We ran r2SCAN+rVV10 on La₄PtTe₃ (Cmmm) and found that its unscreened plasma frequency is 2.26 eV, its r.m.s. Fermi speed is 3.13 ×10⁵ m/s, its ρ·λ is 33.1 ×10⁻¹⁶ Ω m², its plasma frequency along the direction where it is lowest is 1.52 eV, its ωp,max is 2.67 eV and its figure of merit ρλ along the optimal transport axis is 24.6 ×10⁻¹⁶ Ω m².